Calculated properties

1. Ir4SiGe in P-6m2: r²SCAN unit-cell volume 83.90 Å³, number of atoms in the cell 6, volume per atom 13.98 Å³
2. intermetallic Y₂PtNi in P4/mmm: GGA-PBEsol unit-cell volume 78.41 Å³, number of atoms in the cell 4
3. wurtzite mercury selenide in P6₃mc: SevenNet-0 (machine-learned potential) unit-cell volume (4 atoms) 123.6 Å³
4. rubidium silver fluoride (RbAg₂F₅) in C2/c: r²SCAN unit-cell volume 569.3 Å³, number of formula units Z 4
5. magnesium orthogermanate in P3̄m1: DFT-LDA unit-cell volume 150.3 Å³, number of atoms in the cell 14, volume per atom 10.73 Å³
6. CdIn₂GeO₆ in P6̄m2: GGA-PBEsol unit-cell volume (10 atoms) 130.4 Å³, volume per atom 13.04 Å³
7. Cr2WSe5 in P3m1: r2SCAN+rVV10 unit-cell volume (8 atoms) 163.1 Å³
8. hexagonal perovskite barium vanadium sulfide: GGA-PBE unit-cell volume 224.1 Å³, number of formula units Z 2
9. intermetallic NiAg₅Au₂In₁₆ in I222: r²SCAN unit-cell volume (Z = 2) 1051 Å³, volume per atom 21.89 Å³
10. layered LiRhO₂ in R3̄m: r²SCAN unit-cell volume (hexagonal axes, Z = 3) 112.6 Å³
11. CaAs in P-62m: r2SCAN+rVV10 unit-cell volume (Z = 6) 311.6 Å³
12. aluminum gallium oxide (AlGa₃O₆) in Cm: MACE-MPA-0 (machine-learned potential) unit-cell volume 210.8 Å³, number of formula units Z 2, volume per atom 10.54 Å³
13. strontium hexaborate in Cc: r2SCAN+rVV10 unit-cell volume (68 atoms) 894.2 Å³
14. SnGe₂Sb in C2/m: r2SCAN+rVV10 unit-cell volume 4163 Å³, number of formula units Z 40
15. Ti₂OSe₂ in P3̄m1: r2SCAN+rVV10 unit-cell volume (Z = 2) 170.0 Å³
16. LiBaAcTe3 in Cmcm: GGA-PBE unit-cell volume 889.4 Å³, number of formula units Z 4
17. titanium germanide (TiGe) in Cmmm: DFT-LDA unit-cell volume (Z = 2) 60.32 Å³
18. Al₄P₃Sb in R3m: GGA-PBEsol unit-cell volume (hexagonal axes) 538.5 Å³, number of formula units Z 3, volume per atom 22.44 Å³
19. LiTlCdSe3 in Cm: r2SCAN+rVV10 unit-cell volume (Z = 2) 327.0 Å³, volume per atom 27.25 Å³
20. intermetallic Rh₂CdIn in Fm3̄m: r²SCAN unit-cell volume (16 atoms) 260.8 Å³, volume per atom 16.30 Å³
21. SiTe in C2/m: r2SCAN+rVV10 unit-cell volume (8 atoms) 248.5 Å³
22. yttrium bismuth telluride (YBiTe) in P4/nmm: GGA-PBEsol unit-cell volume (6 atoms) 172.5 Å³
23. trifluorosulfonium tetrafluoroborate in R3m: HSE06+D3 unit-cell volume (hexagonal axes, 27 atoms) 402.0 Å³
24. Ba₄As₅P₇ in P1: PET-MAD-S 1.6 (machine-learned potential) unit-cell volume 430.3 Å³, number of atoms in the cell 16, volume per atom 26.89 Å³